* cesium hexachlorocerate(IV) (Fm3̄m): PBEsol unit cell volume 1178 Å³, number of formula units Z 4, volume per atom 32.72 Å³
* CaSb₂Te₄ (R3̄m): r2SCAN+rVV10 cell volume V (hexagonal axes, 21 atoms) 691.3 Å³
* CsNa₂(CO₃)₂ (C2/m): r²SCAN cell volume V (Z = 2) 334.0 Å³
* silicon dioxide (P6₂22): PBEsol cell volume V 126.2 Å³, number of atoms in the cell 9, volume per atom 14.02 Å³
* Mg₄IrPtAl₂ (P6̄m2): rev-vdW-DF2 conventional cell volume 141.2 Å³, number of atoms in the cell 8
* Fe₇Ti₅O₁₈ (P1): r2SCAN+U cell volume (Z = 1) 315.9 Å³
* BePbSb₂ (I4̄2d): vdW-DF2 volume of the conventional unit cell (Z = 4) 521.0 Å³, volume per atom 32.56 Å³
* Sn2(BO3)Cl (P321): PBE unit cell volume 133.6 Å³, number of atoms in the cell 7
* HfZr2NbO8 (P2/m): MACE-MPA-0 (machine-learned potential) conventional cell volume (12 atoms) 132.8 Å³
* LaIn₂BiTe₄ (P2/m): PET-OMat-S (machine-learned potential) cell volume V 292.1 Å³, number of formula units Z 1
* Y₃Pt₂CuIn₃ (P6̄2m): r²SCAN unit cell volume 191.6 Å³, number of formula units Z 1
* Mo₂RhNi (Pmmm): r²SCAN volume of the conventional unit cell 55.15 Å³, number of atoms in the cell 4
* CaRh₂B₂O (I4/mmm): r²SCAN volume of the unit cell (12 atoms) 144.8 Å³
* PbMgCl6 (C2): r2SCAN+rVV10 volume of the unit cell (Z = 2) 417.8 Å³
* Zn₂STe (P3m1): CHGNet 0.3.0 (machine-learned potential) unit cell volume 198.2 Å³, number of formula units Z 2, volume per atom 24.77 Å³
* lanthanum niobate (Pmc2₁): PBE volume of the unit cell 164.8 Å³, number of formula units Z 2, volume per atom 13.74 Å³